r2SCAN meta-GGA gives AlCu$_2$GaS$_4$ in I$\bar{4}$ (remark: doubtful) a mean lattice thermal conductivity at 300 K of 7.872 W/(m K), a lattice thermal conductivity across the c axis at 300 K of 7.668 W/(m K) and a mean lattice thermal conductivity at 300 K with a single isotope of each element of 7.901 W/(m K).
PET-OMAD-S (machine-learned potential) gives Mg3ZnO4 in P4/nmm (-2.25% biaxial strain in the (001) plane) a mean lattice thermal conductivity at 300 K of 18.11 W/(m K), a lattice thermal conductivity across the c axis at 300 K of 21.42 W/(m K), a lattice thermal conductivity along the c axis at 300 K of 11.50 W/(m K) and a mean lattice thermal conductivity at 300 K with a single isotope of each element of 19.04 W/(m K).
PET-OMat-S+D3(BJ) (machine-learned potential) predicts that MgSiO3 post-perovskite in Cmcm (-2% uniaxial strain along [010]) has a mean lattice thermal conductivity at 300 K of 19.68 W/(m K) and a mean lattice thermal conductivity at 300 K with a single isotope of each element of 20.07 W/(m K). Experimentally, unstrained MgSiO3 (enstatite, Pbca) has a thermal conductivity of 4.34 W/(m K) (293 K).